Calculated properties

DFT (r2SCAN) run on ZrCr2 in I41/amd, (114) surface plane finished: E_vac − EF = 3.61 eV
r2SCAN+U run on RbFe(HPO3)2 in P63mc finished: n(P 3p) per atom summed over filled states = 1.5, P 3p-band center vs. VBM (occupied states) = -5.36 eV, n(O 2p) per atom summed over filled states = 5.1, O 2p-band center vs. VBM (occupied states) = -2.77 eV
DFT (r2SCAN) run on HfNiRhAl in F-43m finished: dip position in the reflection spectrum = 580 nm, minimum reflectance of the dip = 37 %
r2SCAN+rVV10 run on BaBiSe2F in P4/nmm finished: effective mass of electrons = 0.18 m_0
DFT (r2SCAN) run on La2Ir5Zn5 in Pmmm, 193Ir Mössbauer spectrum finished: ⟨δ⟩ relative to Ir metal = 0.24 mm/s
r2SCAN+rVV10 run on Sr2SnSbAs in P21/m, (10-1) surface plane, outermost layer Sn, subsurface Sb, from the bulk band edges finished: surface ionisation energy = 3.73 eV
DFT (r2SCAN) run on LiSbTeO6 in P-31c finished: Bader volume averaged over Li sites = 3.8 Å3, Bader volume averaged over Sb sites = 9.1 Å3, Bader volume averaged over Te sites = 8.6 Å3, Bader volume averaged over O sites = 14.7 Å3
DFT (r2SCAN) run on Zn5Al in Amm2 finished: theoretical band gap = 0.00 eV
DFT (r2SCAN) run on Cu2ZrSeS2 in C2/m finished: highest LO frequency of the IR-active modes = 373 1/cm
MS-PBEl run on MgPt2Al in P4/mmm finished: DOS near EF (about ±0.2 eV) = 0.262 states/eV per atom, average Fermi velocity = 7.906 10⁵ m/s
r2SCAN+U run on Tl2GaNp3O12 in P-1 finished: n(Ga 4p) per atom summed over filled states = 0.7, Ga 4p-band center vs. VBM (occupied states) = -4.07 eV, n(Np 6d) per atom summed over filled states = 1.7, Np 6d-band center vs. VBM (occupied states) = -3.45 eV, n(Np 5f) per atom summed over filled states = 3.5, Np 5f-band center vs. VBM (occupied states) = -1.72 eV
DFT (r2SCAN) run on Zr8MnNi in C2/m, 1/1 SL finished: mean atomic volume = 20.4 Å3/atom
PET-OMat-S (machine-learned potential) run on Sc3Ni2Zn in P4/mmm finished: lowest Γ-point phonon frequency excluding acoustic modes (imaginary reported as negative) = 88.86 1/cm
DFT (r2SCAN) run on Na2CaP2O7 in P-1 finished: E_above_hull = 1 meV/atom, cohesive energy per atom = 5.26 eV atom⁻¹, mass per unit volume = 2.74 g/cc
HSE06 + SOC run on Cu3TaTe4 in P-43m finished: S_undoped(900 K) with DOS scattering = 792 uV/K
HSE06+BSE run on Ba2YSbO6 in R-3 finished: binding energy Eb of the lowest-energy direct exciton = 0.722 eV, n(589 nm) with excitonic effects = 2.036